First-principles data

| crystal | space group | case | measured | method | remark | result |
|---|---|---|---|---|---|---|
| Cu2 Si1 Te3 | #9 | - | - | DFT-HSE06 | - | ΔE_f -0.2 eV atom⁻¹ |
| ThIr5 (10-10) on top of PbSe (111) | - | - | - | r²SCAN+rVV10 | this method failed a lab check: work of separation | work of interfacial separation 1.77 J m⁻² |
| At2 Cu1 O6 | #4 | - | - | r²SCAN+U | - | Bader partial charge averaged over Cu sites 1.29 e; Bader partial charge averaged over At sites 2.77 e; Bader partial charge averaged over O sites -1.14 e |
| K3Ba(CN2)(OCN)3 | P1 | - | - | DFT-HSE06 | - | theoretical bandgap energy 4.1 eV |
| Cu1 O8 P2 Zn2 | #2 | - | - | DFT-r2SCAN | - | Pugh ratio (K/G) 2.13; longitudinal wave velocity 5.97 km s⁻¹; shear sound velocity 3.21 km s⁻¹; average speed of sound 3.58 km s⁻¹; Debye temperature θ_D 479 K; minimum phonon thermal conductivity 1.4 W m⁻¹ K⁻¹ |
| silver hafnium bromide (Ag2HfBr6) | #162 | - | - | r²SCAN+D3(BJ) | doubtful | m_e* 0.92 mₑ |
| rubidium silver lanthanum bromide (RbAgLa2Br8) | #10 | - | - | r²SCAN+rVV10 | - | hole mass along an axis tilted 3° from [101] 0.74 mₑ; hole mass along an axis tilted 3° from [10−1] 18 mₑ |
| As1 Gd3 O7 | #62 | - | - | DFT-r2SCAN | - | ΔE_f -3.1 eV atom⁻¹ |
| I4/mmm Ba2ZrO4(001) on F-43m InAs(110) | - | - | - | r²SCAN+rVV10 | - | work of interfacial separation 0.60 J m⁻²; shortest interatomic distance across the interface 2.15 Å; interfacial dipole -2.58 eV |
| NaCl-type InAs | - | - | - | DFT-r2SCAN | - | In 5s electron count per atom (filled states) 1.1; E_F-referenced center of mass of the occupied In 5s partial DOS -5.14 eV; In 5p electron count per atom (filled states) 1.6; As 4s electron count per atom (filled states) 1.6; E_F-referenced center of mass of the occupied As 4s partial DOS -10.30 eV; As 4p electron count per atom (filled states) 3.7 |
| 4H-SiC | P63mc | Sc on C's site, site 2b at 1/3 2/3 0.44 | SiC (6H, P63mc): defect level above the valence band 0.24 eV (for Sc, acceptor, first of two levels, thermal ionisation energy), defect level above the valence band 0.24 eV (for Sc, acceptor, thermal ionisation) | DD-RSH-CAM | further charges may be stable | acceptor ionization energy (0/-) 3.05 eV; E_c − ε(0/-) 0.30 eV |
| Zr11VO24 | P1 | - | - | r²SCAN+U | - | Zr 4d electron count per atom (filled states) 1.7; occupied Zr 4d band center relative to the valence band maximum -4.29 eV; V 3d electron count per atom (filled states) 2.9; occupied V 3d band center relative to the valence band maximum -3.23 eV; O 2p electron count per atom (filled states) 4.9; occupied O 2p band center relative to the valence band maximum -3.32 eV |